With r2SCAN+rVV10, we obtain for ZrSeS2 in P21/m a unit cell volume (8 atoms) of 173.4 Å³.
With r2SCAN+rVV10, we obtain for hexagonal NaNbSe$_{2}$ in P6$_{3}$/mmc a unit cell volume of 160.9 Å³ and a number of formula units Z of 2.
With r2SCAN+D3(BJ), we obtain for tetragonal Ba$_{3}$SiSe$_{5}$ in I4/mcm a unit cell volume of 1075 Å³ and a number of atoms in the cell of 36.
Calculations on rhombohedral Ga$_{3}$Al$_{2}$As$_{4}$Sb in R3m with LDA yield a unit cell volume (hexagonal axes) of 702.2 Å³ and a number of formula units Z of 3.
Calculations on orthorhombic metatelluric acid in P2$_{1}$2$_{1}$2$_{1}$ with rev-vdW-DF2 yield a unit cell volume (Z = 4) of 317.4 Å³.
With rev-vdW-DF2, we obtain for trigonal Li$_{2}$B$_{3}$N$_{3}$Br$_{2}$ in P321 a unit cell volume (Z = 1) of 162.8 Å³.
With GAM, we obtain for tetragonal Ta$_{2}$Cr in P4/nmm a unit cell volume (6 atoms) of 96.76 Å³ and a volume per atom of 16.13 Å³.
With EAM (force field), we obtain for FeCoPtNi in Pmmm a unit cell volume (Z = 1) of 46.91 Å³.